DFT results

Within PET-OMAD-S (machine-learned potential), HfZrO4 (Pc) is found to have a unit cell volume of 137.6 Å³ and a number of atoms in the cell of 12.